DFT results

Task: estimate the r²SCAN result for the 121Sb Mössbauer parameters of Ba3LaSb2O9 [P-3m1, no. 164].
Answer: isomer shift against InSb (Sb) 3.02 mm/s, quadrupole coupling (Sb) 2.78 mm/s, field gradient Vzz (Sb) -6.35 ×10²¹ V/m² and field gradient's asymmetry (Sb) 0.00

Q: What does r2SCAN + spin-orbit coupling give for holes in Tl2PdSe2 [Pbam, no. 55] (remark: The undoped crystal's own electrons and holes change the coefficient by 10 μV/K or more up to 10²⁰ per cm³ at 300 K, up to 10²⁰ at 600 K and up to 10²¹ at 900 K, and the second set's often at heavier doping and lower temperature too. Those values, of which some even have their sign reversed, hang on the overlap, and on giving electrons and holes the same relaxation time. r2SCAN can close a real gap. HSE06 gives these bands a gap of 0.11 eV)?
A: The highest power factor over relaxation time (300 K) is 7.7 ×10¹⁰ W/(m K² s), the highest power factor over relaxation time (600 K) is 18 ×10¹⁰ W/(m K² s) and the highest power factor over relaxation time (900 K) is 22 ×10¹⁰ W/(m K² s).